formula & symmetry & theory & result \\
\hline
Cu13Si2 & P-1 & r2SCAN meta-GGA & elastic stiffness C11 259 GPa; elastic stiffness C12 110 GPa; elastic stiffness C13 128 GPa; elastic stiffness C22 277 GPa; elastic stiffness C23 100 GPa; elastic stiffness C33 259 GPa \\
CaLa$_{2}$Zn$_{6}$ & P6/mmm & r2SCAN meta-GGA & elastic stiffness C11 110 GPa; elastic stiffness C12 41.5 GPa; elastic stiffness C13 37.9 GPa; elastic stiffness C33 56.3 GPa; elastic stiffness C44 19.9 GPa \\